Simulation summary

Calculations on HgSnYb (space group P63mc) (under biaxial strain of +2% in the (0001) plane, other dimensions fixed) with HSE06 (remark: doubtful) yield a near-Fermi-level density of states (DOS, window half-width ≈ 0.2 eV) of 0.125 states/eV per atom. Calculations on DyLi3S6Tb2 (space group C2/m) with r2SCAN yield a Tb 5d PDOS per atom integrated over occupied states of 1.8, a Dy 5d PDOS per atom integrated over occupied states of 1.8, a S 3p PDOS per atom integrated over occupied states of 4.9 and a mean energy of the filled sulfur 3p states measured from the valence band edge of -1.78 eV. Calculations on MgO5SiV (space group P1) with r2SCAN+U yield an elastic stiffness C44 of 85.5 GPa, an elastic stiffness C55 of 77.0 GPa, an elastic stiffness C66 of 65.0 GPa, an elastic stiffness C14 of 14.4 GPa, an elastic stiffness C15 of 31.8 GPa and an elastic stiffness C16 of -22.1 GPa. Calculations on Cl4KU (space group C2/c) with r2SCAN+U yield a magnetic moment per atom of 0.5 Bohr magnetons per atom. Calculations on a neutral Ga vacancy in CuAu-ordered Ga2AsP (space group P-4m2) (Ga-rich) with r2SCAN yield an unrelaxed defect formation energy of 4.51 eV. Calculations on Ag2BGaSe4 (space group I-4) with r2SCAN yield a static dielectric constant ε0 of 11. Calculations on the oxygen vacancy (V_O) in pyrochlore Lu2O7Sn2 (48f site at (0.41, 0.12, 0.12), most favorable growth conditions for the defect) with r2SCAN with HSE06 band edges (remark: further charges may be stable) yield a defect formation enthalpy with the Fermi energy at midgap of 0.52 eV. Calculations on AgCa2Co3 (space group R-3m) with HSE06 (remark: without LO-TO splitting) yield an ω_max(Γ) of 232 cm-1. With PBEsol, we obtain for Co3FeTi4 (space group I4/mmm) (I4/mmm-ordered, unlike-pair fraction 50%) a near-Fermi-level density of states (DOS, window half-width ≈ 0.4 eV) of 0.991 states/eV per atom, a DOS spin polarization near EF of 16.61 %, a maximum local spin moment of 0.766 μB and a relative energy E_rel (reference: P4/mmm ordering) of 1.341 meV/atom. Calculations on FTeY (space group P4/nmm) (T = 300 K) with r2SCAN+rVV10 yield a phononic part of the thermal conductivity of 2.0 W/m-K, an isotope-pure lattice thermal conductivity (LTC) of 2.0 W/m-K, a lattice thermal conductivity at a grain size of 100 nm of 1.7 W/m-K, a thermal diffusivity α (lattice only) of 1.0 mm²/s, a CV per unit volume of 1.91 MJ/(m³ K) and an anharmonic linewidth/frequency (heat-capacity-weighted, %) of 6.4. Calculations on CsGdHgS3 (space group Cmcm) with r2SCAN+rVV10 yield a Gd NQCC (absolute value) of 212 MHz and a highest ν_NQR(Gd) of 110 MHz. Calculations on electron transport in BBe2F2O3Rb (space group R-3c) with r2SCAN + spin-orbit coupling yield a thermopower at 300 K for a doping level of 1e+18 cm⁻³ of -417 uV/K, a thermopower at 300 K for a doping level of 1e+19 cm⁻³ of -225 uV/K and a thermopower at 300 K for a doping level of 1e+20 cm⁻³ of -74 uV/K. Calculations on GaNTi2 (space group P63/mmc) with B3LYP yield a mean atomic volume of 13 Å³/atom. With HSE06, we obtain for the gold vacancy (V_Au) in AuKS5 (space group Ibam) (remark: From another starting structure this defect rearranged the whole cell, so a lower form exists, its energies are upper limits, and its levels may be wrong) a donor level (0/1+) above Ev of 0.95 eV, a donor level (0/1+) below Ec of 1.66 eV, an acceptor level (1−/0) above Ev of 1.07 eV and an acceptor level (1−/0) below Ec of 1.55 eV. With r2SCAN+rVV10, we obtain for BrK6O5Sb (space group F-43m) an E above hull of 79 meV/atom, a cohesive energy Ec of 3.50 eV per atom, a calculated density of 2.67 g/cm3 and a ΔEf with SOC of -1.643 eV per atom. With r2SCAN, we obtain for MgScRhO4 (space group Imma) an RMS atomic displacement (Mg, a axis, 298 K) of 0.075 Å, an rms displacement of Mg along the b axis at 298 K of 0.069 Å, an rms displacement of Mg along c at 298 K of 0.077 Å, an RMS atomic displacement (Sc, a axis, 298 K) of 0.062 Å, an rms displacement of Sc along the b axis at 298 K of 0.074 Å and an rms displacement of Sc along c at 298 K of 0.074 Å.